cesium auride oxide (Pm3̄m) was studied in DFT-LDA, where its cell volume V equals 174.5 Å³ and its number of formula units Z equals 1.

Fe1 Pd1 W2 (Cmme) was studied in r2SCAN meta-GGA, where its cell volume V equals 237.1 Å³ and its number of formula units Z equals 4.

Within EAM (force field), MoW3 (P4/mmm) is found to have a unit cell volume (4 atoms) of 63.51 Å³.

Within r2SCAN meta-GGA, Cu1 Hf1 Ni1 (I4mm) is found to have a cell volume of 86.16 Å³ and a number of formula units Z of 2.

Cl6 Si1 Zn1 (R3̄) was studied in DFT (PBE), where its cell volume V (hexagonal axes) equals 517.0 Å³, its number of atoms in the cell equals 24 and its volume per atom equals 21.54 Å³.

Pb2LuNbO6 (R3) was studied in r2SCAN meta-GGA, where its unit cell volume (hexagonal axes, 30 atoms) equals 432.3 Å³.

Within r2SCAN meta-GGA, AgCdF5 (P-1) is found to have a unit cell volume (Z = 1) of 109.9 Å³.

Ir1 Mn1 Ni2 O6 (R3) was studied in r2SCAN meta-GGA, where its unit cell volume (hexagonal axes, 30 atoms) equals 293.1 Å³.

F6 Ni1 W1 (R3̄) was studied in DFT-LDA, where its cell volume (hexagonal axes) equals 266.8 Å³ and its number of formula units Z equals 3.

Ag1 F6 Ni1 Rb1 (F4̄3m) was studied in r²SCAN+U, where its volume of the conventional unit cell equals 535.7 Å³ and its number of formula units Z equals 4.

Co3 Fe1 Pd3 (Imm2) was studied in r2SCAN meta-GGA (remark: doubtful: it relaxed to a cell whose proportions differ from the given one's by over 8%), where its unit cell volume equals 183.5 Å³ and its number of atoms in the cell equals 14.

Within DFT (PBE), HfGeO4 (P-4m2) is found to have a unit cell volume (Z = 1) of 65.10 Å³.

Within DFT (PBEsol), NaY3S3TeSe (P-6) is found to have a unit cell volume (Z = 1) of 336.3 Å³.

Within r2SCAN meta-GGA, BaCl2 (Pnma) is found to have a unit cell volume of 355.8 Å³ and a number of atoms in the cell of 12.

Ir1 Sn1 Zr1 (P6̄2m) was studied in r2SCAN meta-GGA, where its unit cell volume (Z = 3) equals 173.7 Å³ and its volume per atom equals 19.30 Å³.

Within r2SCAN meta-GGA, Ge5 Sn1 V3 (C2) is found to have a unit cell volume of 275.3 Å³ and a number of formula units Z of 2.